1. Ta3RuS8 (No. 44): r2SCAN meta-GGA unit cell volume 478.1 Å³, number of atoms in the cell 24, volume per atom 19.92 Å³
2. Zn2SnCdO4 (No. 10): r2SCAN meta-GGA unit cell volume (Z = 1) 97.17 Å³
3. Ge2Ga2Te5 (No. 8): vdW-DF unit cell volume (Z = 2) 580.6 Å³
4. TiGe (No. 11): DFT-LDA unit cell volume 60.56 Å³, number of formula units Z 2, volume per atom 15.14 Å³
5. GaScCu2O4 (No. 164): r2SCAN meta-GGA unit cell volume 95.02 Å³, number of atoms in the cell 8, volume per atom 11.88 Å³
6. CoTa2Si2 (No. 71): DFT (PBE) unit cell volume 141.0 Å³, number of atoms in the cell 10
7. Co3IrN (Pm-3m): r2SCAN meta-GGA (remark: doubtful) unit cell volume (Z = 1) 53.59 Å³
8. HfVS4 (C2/m): PBE+D3(BJ) unit cell volume (Z = 2) 228.2 Å³, volume per atom 19.02 Å³
9. CeOs4P12 (Im-3): DFT (PBEsol) unit cell volume 520.9 Å³, number of formula units Z 2, volume per atom 15.32 Å³
10. ZrAuCu3Ni (R3m): EAM (force field) unit cell volume (hexagonal axes) 246.4 Å³, number of formula units Z 3
11. TiW4Nb2Ta (No. 166): MACE-MPA-0 (machine-learned potential) unit cell volume (hexagonal axes) 404.8 Å³, number of formula units Z 3
12. Ca5Sr3Ba2 (No. 15): r2SCAN meta-GGA unit cell volume 2087 Å³, number of formula units Z 4
13. β-Ti: DFT (PBE) unit cell volume (2 atoms) 34.32 Å³, volume per atom 17.16 Å³
14. IrBa3O6 (No. 225): DFT (PBEsol) unit cell volume (Z = 4) 669.2 Å³
15. Ga2NP (No. 160): MACE-MPA-0 (machine-learned potential) unit cell volume (hexagonal axes, Z = 3) 194.4 Å³, volume per atom 16.20 Å³
16. In (No. 229): DFT (PBEsol) unit cell volume 51.61 Å³, number of atoms in the cell 2